Calculated properties

formula	symmetry	case	functional	remark	result	measured
In32CP31	#215	-	r2SCAN+rVV10	-	calculated VBM–CBM gap 0.00 eV	-
AgAu2InSb2	#115	neutral vacant Au site, 24-atom cell, μi = μi(pure element)	SevenNet-l3i5 (machine-learned potential)	-	E_form 0.48 eV	-
Ba3LaIr	#123	-	r2SCAN, for the best-conducting or the mean polarisation	-	energy of the lowest-lying plasmon mode for the most conducting or the mean polarization 8.53 eV	-
Zn2(SeO3)Cl2	P21/c	-	r2SCAN+rVV10	-	oxygen 2p occupation number per atom 5.0; DOS-weighted average of E − E_VBM over occupied O 2p states -3.10 eV	-
VOF	#31	-	r2SCAN+U	-	density 4.33 g cm⁻³; energy above the convex hull of competing phases 8 meV per atom	VOF (rutile, P42/mnm): density = 4.46 g/cm³ (directly observed density)
CaAuAl	#62	-	r2SCAN	-	rigidity modulus 32.0 GPa; elastic modulus (E) 84.0 GPa; transverse contraction ratio 0.31; density 6.88 g cm⁻³; modulus of hydrostatic compression 74.3 GPa; universal anisotropy index (5G_V/GR + KV/KR − 6) 0.75	-
YLuCr2O8	#119	alternating spin-up and spin-down (001) planes	OFR2	doubtful: it includes the strain energy of another functional's geometry	ΔE vs. ferromagnetic start 39.00 meV per Cr atom	-
TiP2S8	#118	-	r2SCAN+rVV10	-	E_hull 0.0 meV per atom; E_coh per atom 3.90 eV atom⁻¹; density 2.30 g cm⁻³	-
CaCuTiNbO6	#146	-	HSE06	-	net magnetization 0.00 μB per atom	-
Te3SeO8	#5	-	PBEsol	-	frequency of the lowest Γ-point optical mode (negative values denote imaginary frequencies) 60.11 cm-1	-
CsNpGeI6	#5	-	r2SCAN+U	-	μ_0M_s 0.099 T	-
Pt4Cu3Zn	#139	-	r2SCAN	-	bandgap calculated with spin–orbit coupling (SOC) 0.00 eV	-